Calculated properties

We ran PET-MAD, on a structure that it relaxed and DFT didn't on the (0001) facet of NiBi2 (space group No. 164) and found that its adsorption energy of H by a learned potential, which relaxed the structure is 0.19 eV, its adsorption energy of CO by a learned potential, which relaxed the structure is -0.46 eV and its adsorption energy of H less that of CO by a learned potential, which relaxed the structure is 0.65 eV.